We ran DFT-r2SCAN on a neutral Pu_Pt center in PtPu [Cmcm, orthorhombic] (supercell of 24 atoms) and found that its near-Fermi-level density of states (DOS, window half-width ≈ 0.4 eV) is 1.610 states/eV per atom, its DOS spin polarization near E_F is 65.90 %, its total magnetization of the cell is 71.06 μ_B and its maximum spin magnetic moment on a single atom is 6.030 μ_B.
When WPtSe4 [R-3m, rhombohedral] (m/n superlattice, m = 1, n = 1) is calculated with rev-vdW-DF2, the near-Fermi-level density of states (DOS, window half-width ≈ 0.4 eV) is 0.352 states/eV per atom.